{"formula": "ZrNb2Al", "sg": "Cmcm", "xc": "r²SCAN", "NN Nb–Al separation [Å]": 2.75, "shortest Nb–Nb distance [Å]": 2.75, "NN Zr–Al separation [Å]": 2.85}
{"formula": "hexagonal yttrium(III) hydroxide", "xc": "r²SCAN", "high-frequency dielectric constant": 3.13, "lattice contribution to the permittivity ε_latt": 16.0, "refr. index": 1.77, "optical anisotropy Δn": 0.057, "below-gap reflectance": 0.077, "electronic contribution to the polarizability [Å³ per formula unit]": 5.98}
{"formula": "Cs5Sb2Br12", "sg": "C2/m", "xc": "HSE", "calculated bandgap energy [eV]": 0.00}
{"formula": "orthorhombic Sm2SnS5", "sg": "Pbam", "case": "at 300 K", "xc": "r²SCAN", "percentage ratio of third-order to harmonic forces under classical thermal sampling": 17, "4ph percentage of the scattering rate of heat-carrying modes": 4, "percentage of κ_lat carried by phonon coherences": 6}
{"formula": "orthorhombic HgPd2PtO6", "sg": "Cmmm", "xc": "r²SCAN", "free-carrier plasma frequency [eV]": 0.68, "RMS Fermi velocity [×10⁵ m/s]": 1.21, "resistivity–mean free path product (ρλ) [×10⁻¹⁶ Ω m²]": 160, "smallest intraband plasma frequency [eV]": 0.31, "largest intraband plasma frequency [eV]": 1.04, "resistivity–mean free path product along the best axis [×10⁻¹⁶ Ω m²]": 80.7}
{"formula": "tetragonal YMnCuGe2", "sg": "I-4m2", "xc": "r²SCAN + spin-orbit coupling", "MCA constant [MJ/m³]": -0.29, "magnetic anisotropy energy (MAE) [meV per magnetic atom]": -0.16, "spin part of the magnetisation [T]": 0.49}
{"formula": "tetragonal BeGeSb2", "sg": "I-42d", "case": "(211) face", "xc": "r²SCAN", "γ_surf [J m⁻²]": 0.73}
{"formula": "rhombohedral ScGa2Al2N5", "sg": "R3m", "case": "-1% biaxial strain in the (0001) plane", "xc": "GGA-PBEsol", "strain energy Es [meV/atom]": 2.955, "mean in-plane stress σ∥ (positive = tensile) [GPa]": -4.160}
{"formula": "tetragonal La4SiBi2", "sg": "I-42d", "xc": "r²SCAN+rVV10", "mean Bader charge on lanthanum atoms [e]": 1.30, "mean Bader charge on silicon atoms [e]": -1.97, "mean Bader charge on bismuth atoms [e]": -1.62}
{"formula": "rhombohedral KLi6ZrO6", "sg": "R-3m", "xc": "r²SCAN", "L*": 23, "CIELAB red-green coordinate a*": -10, "b* coordinate in CIELAB colour space": -2, "CIELAB chroma C*": 10}
{"formula": "Nd3Ga3Ge2O10S3", "sg": "P-62c", "xc": "GGA-PBEsol", "remark": "4f levels left out", "calculated bandgap energy [eV]": 3.09}
{"formula": "rhombohedral MgZnTeSe", "sg": "R3m", "case": "(11-20) face", "xc": "r²SCAN+rVV10", "γ_surf [J m⁻²]": 0.53}
{"formula": "cubic Ba2ZnTaO6", "sg": "Fm-3m", "xc": "r²SCAN", "free-carrier plasma energy without interband screening [eV]": 2.42, "position of the lowest plasmon resonance [eV]": 1.61, "optical transparency window width ΔE above the plasmon [eV]": 0.01, "solar absorptance at zero transmittance [%]": 71, "T_vis of a 10 nm film [%]": 98, "avg. Im ε_inter for λ from 800 to 2500 nm": 3.8}
{"formula": "trigonal Ir3Si2", "sg": "P-3m1", "case": "+2% biaxial strain in the (0001) plane", "xc": "vdW-DF3-opt1", "average DOS within approximately ±0.2 eV of the Fermi level [states/eV per atom]": 0.207, "strain energy Es [meV/atom]": 11.14, "mean in-plane stress σ∥ (positive = tensile) [GPa]": 6.433}
{"formula": "triclinic Li2HgSiSe3Te", "sg": "P1", "case": "P1 order with 67% unlike pairs", "xc": "GGA-PBEsol", "E − E(Cm ordering) [meV/atom]": -1.838}
{"formula": "Mg2HfPd3", "sg": "P4/mmm", "xc": "r²SCAN", "compression modulus [GPa]": 109}